DFT results

compound; symmetry; system; method; remark; result
antifluorite lithium sulfide; -; -; PBE; -; hole conductivity effective mass (directional harmonic mean) 0.718 m₀
Cs2CeCuF6; Fm-3m; -; r²SCAN+U; -; "theoretical density 5.12 g cm⁻³; formation energy ΔE_cp relative to the most competing phases 153 meV per atom"
Sc2Se3 (scandium(III) selenide); R-3m; -; r2SCAN; -; enthalpy of formation -1.90 eV atom⁻¹
SnGeO3; R-3; -; HSE06; -; calculated band gap 3.08 eV
ordered In0.25Ga0.75Te; P3m1; -; PBE+D2; -; calculated lowest direct bandgap 0.270 eV
ordered ScSb3Se0.5S0.5Te5; -; freestanding sheet; PBE; doubtful; IP 4.71 eV
tetragonal platinum(II) sulfide; -; -; PBEsol; -; "modulus of rigidity (Hill average) 33.73 GPa; Young's modulus E in the Hill approximation 94.10 GPa; elastic stiffness constant C11 210.6 GPa; elastic stiffness constant C12 66.14 GPa; elastic stiffness constant C13 139.6 GPa"
NaLi2Cu3O6; C2/m; -; HSE06; -; net magnetic moment μ 0.00 μB/atom